[LDA] Te2Se in P6_3mc, #186: unit cell volume (Z = 2) = 167.7 Å³
[BLYP] ThP2 in P4/nmm, #129: unit cell volume = 140.5 Å³, number of atoms in the cell = 6